compound & space group & theory & result \\
\hline
KMnFeO4 & P1 & r2SCAN+U & energy relative to competing phases -11 meV atom⁻¹ \\
tetragonal LuIr₂BeB & I4mm, no. 107 & r²SCAN & energy relative to competing phases -9 meV atom⁻¹; DOS at EF 0.12 per eV per atom \\
tetragonal K₂CdGe₂F₁₂ & P4̄, no. 81 & r²SCAN & energy relative to competing phases 20 meV atom⁻¹ \\
orthorhombic LuS₃ & Cmcm, no. 63 & r2SCAN+rVV10 & energy relative to competing phases 152 meV atom⁻¹ \\
hexagonal UPtAs & P6₃/mmc, no. 194 & r²SCAN & energy relative to competing phases -12 meV atom⁻¹; DOS at EF 0.86 per eV per atom \\
rhombohedral GaSeBr & R3m, no. 160 & HSE06+D3 & energy relative to competing phases 13 meV atom⁻¹ \\
orthorhombic Ge₂SbP₃ & Pnma, no. 62 & r²SCAN & energy relative to competing phases 7 meV atom⁻¹ \\
orthorhombic Y(OH)F₂·H₂O & Pnma, no. 62 & r2SCAN+rVV10 & energy relative to competing phases 20 meV atom⁻¹ \\
NbXeBr5 & P-1 & r2SCAN+rVV10 & energy relative to competing phases 13 meV atom⁻¹; cohesion energy 2.90 eV/atom \\
monoclinic NaPbBiSe₃ & Pm, no. 6 & r2SCAN+rVV10 & energy relative to competing phases 19 meV atom⁻¹ \\
CdInAlTe4 & Pc & r²SCAN & energy relative to competing phases 3 meV atom⁻¹ \\
LuScRuPt & F-43m & r²SCAN & energy relative to competing phases 45 meV atom⁻¹; DOS at EF 0.28 per eV per atom \\
orthorhombic trisilicon tetranitride (Si₃N₄) & Pnma, no. 62 & r²SCAN & energy relative to competing phases 43 meV atom⁻¹ \\
tetragonal YRe₄B₄ & P4₂/n, no. 86 & PBE & energy relative to competing phases 46 meV atom⁻¹ \\
cubic KPtBi & P2₁3, no. 198 & r²SCAN & energy relative to competing phases 20 meV atom⁻¹ \\
monoclinic BiCr₃Se₆ & C2/m, no. 12 & r2SCAN+rVV10 & energy relative to competing phases 39 meV atom⁻¹ \\